DFT results

amorphous Co$_{74}$Fe$_{11}$Y$_{10}$B$_5$ was studied in DFT (r2SCAN) (remark: a learned potential made the glass), where its harmonic heat capacity (100 K) equals 0.238 J/(g K), its harmonic heat capacity (150 K) equals 0.313 J/(g K), its harmonic heat capacity (200 K) equals 0.352 J/(g K), its harmonic heat capacity (250 K) equals 0.374 J/(g K), its harmonic heat capacity (300 K) equals 0.387 J/(g K) and its harmonic heat capacity (400 K) equals 0.401 J/(g K).

Within r2SCAN+rVV10, amorphous 42.9Ta$_2$O$_5$–45.7ZrO$_2$–11.4BaO (mol%) (remark: a learned potential made the glass) is found to have a harmonic heat capacity (500 K) of 0.387 J/(g K) and a harmonic heat capacity (600 K) of 0.400 J/(g K).

amorphous 94.7SiO$_2$–5.3La$_2$O$_3$ (mol%) was studied in r2SCAN+rVV10 (remark: a learned potential made the glass; the cells have voids), where its harmonic heat capacity (500 K) equals 0.832 J/(g K) and its harmonic heat capacity (600 K) equals 0.885 J/(g K).

amorphous 75.8ZrO$_2$–20.5Ta$_2$O$_5$–3.7Nb$_2$O$_5$ (mol%) was studied in r2SCAN+rVV10 (remark: a learned potential made the glass), where its harmonic heat capacity (500 K) equals 0.453 J/(g K) and its harmonic heat capacity (600 K) equals 0.469 J/(g K).

Within r2SCAN+rVV10, amorphous 35TiO$_2$–65TeO$_2$ (mol%) (remark: a learned potential made the glass) is found to have a harmonic heat capacity (500 K) of 0.508 J/(g K) and a harmonic heat capacity (600 K) of 0.525 J/(g K).